Simulation summary

## Zr-B-Si-P glass (20 at.% B, 15 at.% Si and 14 at.% P, balance Zr)
r2SCAN results
remark: a learned potential made the glass
D(EF): 0.48 per eV per atom
bare electronic specific heat coefficient: 1.3 ×10⁻⁴ k_B/K per atom

## non-crystalline Zr-Si (38 at.% Si, balance Zr)
r2SCAN results
remark: a learned potential made the glass
D(EF): 0.66 per eV per atom
bare electronic specific heat coefficient: 1.9 ×10⁻⁴ k_B/K per atom

## W-Mo-N glass (40 at.% Mo and 5 at.% N, balance W)
r2SCAN results
remark: a learned potential made the glass; some cells are partly ordered
D(EF): 0.69 per eV per atom
bare electronic specific heat coefficient: 1.9 ×10⁻⁴ k_B/K per atom

## non-crystalline Zr₄B
r2SCAN results
remark: a learned potential made the glass
D(EF): 0.90 per eV per atom
bare electronic specific heat coefficient: 2.5 ×10⁻⁴ k_B/K per atom